Simulation summary

delta-WN [P-6m2], dilute Rh solute by r2SCAN (remark: it replaces W) => heat of solution at saturation 0.23 eV, change of volume 1.9 Å³ per solute atom